DFT results

AgTaSb2S6 (P2_1/c)
functional: r2SCAN+rVV10
density: 5.36 g/cm³
energy above competing phases: 88 meV/atom
cohesive energy: 4.04 eV/atom
states at Fermi level: 0.15 per eV per atom

Cu2FeAlO5 (P-1)
functional: r2SCAN+U
density: 5.25 g/cm³
energy above competing phases: 44 meV/atom

Ni2TiS3 (P21/m)
functional: r2SCAN+rVV10
density: 4.30 g/cm³

ZrGe2 (Cmcm)
functional: DFT (r2SCAN)
density: 7.17 g/cm³
energy above competing phases: -43 meV/atom
cohesive energy: 5.11 eV/atom
states at Fermi level: 0.26 per eV per atom

Cs3BiCl6 (C2/c)
functional: r2SCAN+rVV10
density: 3.88 g/cm³
expt.: density 3.64 g/cm³ (298 K)

ZrMo2O7 (C2/c)
functional: r2SCAN+rVV10
density: 5.51 g/cm³
energy above competing phases: 60 meV/atom
cohesive energy: 6.37 eV/atom
states at Fermi level: 0.24 per eV per atom

TiSi2 (I4/mmm)
functional: DFT (r2SCAN)
density: 4.09 g/cm³
cohesive energy: 4.99 eV/atom
states at Fermi level: 0.497 per eV per atom
expt.: TiSi2 (C54, Fddd): density 4.04 g/cm³

Pb6SnSTe6 (R3m)
functional: DFT (r2SCAN)
density: 7.708 g/cm³
mean distance to the nearest neighbour: 3.192 Å
lattice constant a: 4.547 Å
lattice constant c: 77.94 Å
mean distance from the Sn site to its 6 nearest neighbours: 3.189 Å

GeNbSbO5 (P2_1/c)
functional: r2SCAN+rVV10
density: 5.43 g/cm³
energy above competing phases: 76 meV/atom
cohesive energy: 5.56 eV/atom

YWN3 (Ia-3)
functional: DFT (r2SCAN)
density: 7.81 g/cm³
energy above competing phases: 53 meV/atom
cohesive energy: 6.46 eV/atom

Ba2Y3Ge4 (Pnma)
functional: DFT (r2SCAN)
density: 5.48 g/cm³
energy above competing phases: 36 meV/atom
cohesive energy: 4.40 eV/atom
states at Fermi level: 0.26 per eV per atom

ordered ZnSnSb0.5P1.5 (C2)
functional: DFT (r2SCAN)
density: 4.92 g/cm³
energy above competing phases: 34 meV/atom
cohesive energy: 2.97 eV/atom

Nb2WTe4Se2 (R3m)
functional: r2SCAN+rVV10
density: 7.65 g/cm³

a-La0.44Al0.39Si0.17O1.585
functional: a learned potential
density: 4.534 g/cm³
number density: 69.332 atoms/nm³
mean coordination of the cations: 5.439

Be8Si9Sb15 (C2), no spin
functional: HSEsol
density: 4.77 g/cm³

AgAl2O4 (Pnnm)
functional: DFT (r2SCAN)
density: 3.76 g/cm³
energy above competing phases: 214 meV/atom
cohesive energy: 5.27 eV/atom